Computed values

LaGaO3 (space group Pm-3m), pressurized to 6 GPa
functional: DFT (PBEsol)
calculated lowest direct bandgap: 3.597 eV
measured: LaGaO3 (orthorhombic perovskite, Pnma) at ambient pressure: band gap 4.4 eV

BaSrHfZrO6 (space group F-43m)
functional: LAK
calculated lowest direct bandgap: 4.113 eV